Calculated properties

When greenockite (cadmium sulphide) is calculated with r²SCAN+rVV10, the bulk-to-shear modulus ratio is 3.97, the longitudinal speed of sound is 4.19 km s⁻¹, the transverse sound velocity is 1.82 km s⁻¹, the Debye sound velocity vD is 2.05 km s⁻¹, the TD is 209 K and the minimum lattice thermal conductivity is 0.51 W m⁻¹ K⁻¹. Measurements on it find a longitudinal speed of sound of 4.24 km/s (wurtzite), a transverse speed of sound of 1.8 km/s (hexagonal, point group 6mm, single crystal, shear mode) and a Debye temperature of 215 K (from elastic constants, low-temperature limit, T = 0).
When HoCoGe (space group Pnma) is calculated with r2SCAN meta-GGA, the formation energy from the elements is -0.66 eV atom⁻¹.